Calculated properties

[r²SCAN+rVV10] C4H14Cl4N2Sn (space group P2_1/c, monoclinic): E_above_hull = 101 meV per atom, cohesive energy Ec = 3.74 eV/atom, ρ = 2.08 g/cm^3, formation energy with SOC = -0.461 eV/atom
[MS2, Reuss's bound, as under hydrostatic pressure] BaMnF4 (space group Cmc21): B0 = 53 GPa
[r2SCAN] pyrochlore Ca2Nb2O7: B = 155 GPa
[r2SCAN] Na2Li2B2O5 (space group Cmcm): ρ = 2.46 g/cm^3
[PBEsol+D3(BJ)] Ga5PAs3Sb (space group R3m, rhombohedral), silicon replacing arsenic (Si_As) (site 1 of 3), 1 out of 12 (remark: doubtful): net spin magnetic moment per cell = 0.380 Bohr magnetons, highest spin magnetic moment among all atomic sites = 0.028 Bohr magnetons
[r2SCAN] V3Ir/Ga2AsP(110) Schottky contact: interface energy = 1.34 J/m²
[r2SCAN] BaAg2SbSi (space group I4mm), on the lattice of BaAg2GeSi: theoretical band gap = 0.00 eV
[r2SCAN] TiCoIrZn (space group F-43m, cubic): D(EF) = 0.27 per eV per atom